First-principles data

crystal & space group & case & method & remark & result \\
\hline
InYS2 & R3m & - & hybrid DFT (HSE06) & - & theoretical least direct gap 2.53 eV; theoretical band gap with spin-orbit coupling 1.46 eV \\
In2PAs & P3m1 & +1.2% biaxial strain in the (0001) plane & hybrid DFT (HSE06) & - & theoretical smallest direct gap 0.550 eV \\
AlCuPd2Mg2Y3 & Amm2 & - & DFT (r2SCAN) & - & volume 20.9 Å³ per atom \\
ZrMnSe4 & C2/m & at 300 K & r2SCAN+rVV10 & metallic, and in good metals electrons carry most of the heat; the lattice part leaves out scattering by electrons, so may be too high & lattice thermal conductivity 4.2 W/(m K); isotopically pure lattice thermal conductivity 4.2 W/(m K); lattice thermal conductivity in 100 nm grains 2.8 W/(m K); lattice thermal diffusivity 2.5 mm²/s; isochoric heat capacity 1.68 MJ/(m³ K); heat capacity weighted anharmonic linewidth percent of frequency 2.4 \\